First-principles data

compound  space group  case  theory  remark  result
monoclinic hafnium oxide  -  La-vacancy pair (La(Hf)–V(O))  HSE06 hybrid DFT  -  binding energy (positive if they attract) (Fermi level at mid-gap) 1.27 eV; binding energy (positive if they attract) (Fermi level at the conduction band's bottom) 0.18 eV; binding energy (positive if they attract) (between neutral defects) 4.24 eV
4H-silicon carbide  -  Ge-F pair (Ge(Si)–Fᵢ)  HSE06 hybrid DFT  -  binding energy (positive if they attract) (Ge_Si(0) + F_i(+1) → Ge_Si–F_i(+1)) -0.06 eV; binding energy (positive if they attract) (Ge_Si(0) + F_i(-1) → Ge_Si–F_i(-1)) 0.08 eV
monoclinic zirconia  -  Cl-Ge pair (Cl(O)–Ge(Zr))  HSE06 hybrid DFT  -  binding energy (positive if they attract) (Fermi level at mid-gap) 1.30 eV; binding energy (positive if they attract) (between neutral defects) 2.04 eV
C-type scandium oxide  -  Zr-H pair (Zr(Sc)–Hᵢ)  HSE06 hybrid DFT  -  binding energy (positive if they attract) (Zr_Sc(+1) + H_i(+1) → Zr_Sc–H_i(+2)) -0.21 eV; binding energy (positive if they attract) (Zr_Sc(+1) + H_i(-1) → Zr_Sc–H_i(0)) 0.47 eV; binding energy (positive if they attract) (Zr_Sc(-1) + H_i(-1) → Zr_Sc–H_i(-2)) -0.06 eV
2H-WS2  P63/mmc  interstitial H next to interstitial H  HSE06 hybrid DFT  -  binding energy (positive if they attract) (Fermi level at the valence band's top) 0.77 eV; binding energy (positive if they attract) (Fermi level at mid-gap) 2.27 eV; binding energy (positive if they attract) (Fermi level at the conduction band's bottom) 2.15 eV; binding energy (positive if they attract) (between neutral defects) 2.81 eV
rutile germanium dioxide  P4₂/mnm, tetragonal  Ga-N pair (Ga(Ge)–N(O))  HSE06 hybrid DFT  Ga_Ge–N_O(+4) may not be converged; N_O(+5) can rearrange into a lower defect; N_O(+5) may not be converged; the host may rearrange around N_O(+5)  binding energy (positive if they attract) (Fermi level at the valence band's top) 3.17 eV
hexagonal gallium nitride  -  Ca-In pair (Ca(Ga)–In(Ga))  HSE06 hybrid DFT  -  binding energy (positive if they attract) (Ca_Ga(+1) + In_Ga(0) → Ca_Ga–In_Ga(+1)) 0.02 eV; binding energy (positive if they attract) (Ca_Ga(0) + In_Ga(0) → Ca_Ga–In_Ga(0)) -0.02 eV; binding energy (positive if they attract) (Ca_Ga(-1) + In_Ga(0) → Ca_Ga–In_Ga(-1)) -0.05 eV
wurtzite AlN  P63mc  O on N's site next to interstitial N  r2SCAN meta-GGA  -  binding energy (positive if they attract) (O_N(+1) + N_i(-1) → O_N–N_i(0)) 1.25 eV
ZrSiO4  I41/amd  Al on Si's site next to La on Zr's site  HSE06 hybrid DFT  Al_Si–La_Zr(+2) can rearrange into a lower defect; the host may rearrange around Al_Si–La_Zr(+2)  binding energy (positive if they attract) (Al_Si(+1) + La_Zr(+1) → Al_Si–La_Zr(+2)) 0.56 eV
β-gallium oxide  -  Ca-F pair (Ca(Ga)–F(O))  HSE06 hybrid DFT  -  binding energy (positive if they attract) (Fermi level at the host's own trapped hole's level) 0.33 eV; binding energy (positive if they attract) (Fermi level at mid-gap) 0.85 eV; binding energy (positive if they attract) (Fermi level at the conduction band's bottom) 0.85 eV; binding energy (positive if they attract) (between neutral defects) 4.27 eV
diamond cubic silicon  -  Pt-Te pair (Pt(Si)–Te(Si))  r2SCAN meta-GGA  -  binding energy (positive if they attract) (Pt_Si(0) + Te_Si(+2) → Pt_Si–Te_Si(+2)) 0.78 eV; binding energy (positive if they attract) (Pt_Si(0) + Te_Si(+1) → Pt_Si–Te_Si(+1)) 1.10 eV; binding energy (positive if they attract) (Pt_Si(-1) + Te_Si(+1) → Pt_Si–Te_Si(0)) 1.27 eV
hexagonal lanthanum oxide  P3̄m1, trigonal  Ge-vacancy pair (Ge(La)–V(La))  HSE06 hybrid DFT  Ge_La–v_La can rearrange into a lower defect  binding energy (positive if they attract) (Fermi level at mid-gap) 0.79 eV